Simulation summary

When an interstitial fluorine atom neighboring an arsenic substitutional in Ge is calculated with DFT-HSE06 (remark: shallow levels aren't counted), the stable charge state for all Fermi levels in the gap is 0 e.

We ran DFT-HSE06 on fluorine at the oxygen position in anatase TiO<sub>2</sub> (remark: shallow levels aren't counted) and found that its stable charge state for all Fermi levels in the gap is 1 e.